Crystal  Space group  Method  Result
Rh₆CuGa₅  Cmmm, No. 65  r2SCAN meta-GGA  cell volume V (Z = 2) 320.2 Å³
fluorite CaF₂  -  DFT-LDA  cell volume V (Z = 4) 151.0 Å³
InAu₂ZnAl  P3m1, No. 156  HSE06 hybrid DFT  cell volume V (Z = 1) 96.65 Å³; volume per atom 19.33 Å³
Cs₂KScI₆  Fm-3m, No. 225  r2SCAN+rVV10  cell volume V (Z = 4) 1841 Å³
Pb₄SeBr₆  Imm2, No. 44  r2SCAN+rVV10  cell volume V 673.4 Å³; number of atoms in the cell 22; volume per atom 30.61 Å³
Sc₂SnN₃  Immm, No. 71  BEEF-vdW  cell volume V (Z = 2) 151.7 Å³
Cu₃VO₄  I-42m, No. 121  r2SCAN meta-GGA  cell volume V (Z = 2) 183.5 Å³; volume per atom 11.47 Å³
Ti3Ni4  R-3  MEAM (force field)  cell volume V (hexagonal axes) 534.8 Å³; number of formula units Z 6
Cr₄OF₁₁  P2, No. 3  r2SCAN+U  cell volume V 182.9 Å³; number of atoms in the cell 16; volume per atom 11.43 Å³
Ti₃CuN₂  P6₃/mmc, No. 194  DFT (PBEsol)  cell volume V (Z = 2) 134.8 Å³; volume per atom 11.24 Å³
Sc₄NiIr₂  R-3m, No. 166  r2SCAN meta-GGA  cell volume V (hexagonal axes, Z = 3) 384.7 Å³
CrO₃  Ama2, No. 40  DFT-LDA  cell volume V 207.1 Å³; number of atoms in the cell 16